First-principles data

compound, symmetry, functional, result
TaV2O6, P1, r2SCAN+U, largest spin moment within a sphere 1.46 μB
Co6Nb4Ta3, No. 166, DFT (r2SCAN), largest spin moment within a sphere 1.09 μB; best other order less best altermagnet -17 meV per magnetic atom
Ba2RuIr3O12, Cm, DFT (r2SCAN), largest spin moment within a sphere 1.23 μB
CuNa2Si4O10, No. 2, r2SCAN+U, largest spin moment within a sphere 0.75 μB
elpasolite FeNaRb2F6, -, r2SCAN+U, largest spin moment within a sphere 4.09 μB
FeK3S3, No. 14, r2SCAN+rVV10, largest spin moment within a sphere 3.48 μB; best other order less best altermagnet -233 meV per magnetic atom
AuFe2La6, No. 71, DFT (r2SCAN), largest spin moment within a sphere 2.57 μB
CoMgAs, No. 62, DFT (r2SCAN), largest spin moment within a sphere 0.89 μB; mean spin splitting in the top 1 eV of filled states 0.062 eV; mean spin splitting in the bottom 1 eV of empty states 0.056 eV; largest spin polarisation of a current 9 %; best other order less best altermagnet 9.0 meV per magnetic atom
Ce2KSe3, No. 194, r2SCAN+rVV10, largest spin moment within a sphere 1.06 μB
Pt5Fe2Mn, No. 65, DFT (r2SCAN), largest spin moment within a sphere 3.93 μB
SnPt6Fe, No. 123, DFT (r2SCAN), largest spin moment within a sphere 3.67 μB
Np2O2Se, P-3m1, DFT (r2SCAN), largest spin moment within a sphere 3.30 μB
Mn3Zr2Si, No. 194, DFT (r2SCAN), largest spin moment within a sphere 3.25 μB; best other order less best altermagnet -68 meV per magnetic atom